| formula | symmetry | theory | unit cell volume [Å³] | number of formula units Z |
|---|---|---|---|---|
| Li₃AgSi₂O₆ | P2₁, No. 4 | SevenNet-0 (machine-learned potential) | 272.9 | 2 |